Calculated properties

We ran r²SCAN on Mn2Ru4GaGe [R-3m] and found that its largest local spin moment inside an integration sphere is 3.19 μB.